| formula | symmetry | method | remark | total magnetic moment per formula unit [μB] |
|---|---|---|---|---|
| Hf5Os2Ir4Sn3 | R3m | GGA-PBE | - | 0.00 |
| PdP2O6 | Pmna | r2SCAN+rVV10 | - | 0.00 |
| cubic Laves phase HfCo2 | - | vdW-DF-cx | - | 0.58 |
| Sr3AgHBrF3 | #44 | HSEsol | - | 0.00 |
| NbCo3 | P63mc | LDA | - | 1.2 |
| SrNi2Ta2O9 | #36 | PBE+U | another spin order may be lower | 2.00 |
| CeCoAl6 | P4/mmm | r²SCAN | - | 0.00 |
| Sc6Mg2O | #225 | GGA-PBEsol | - | 0.00 |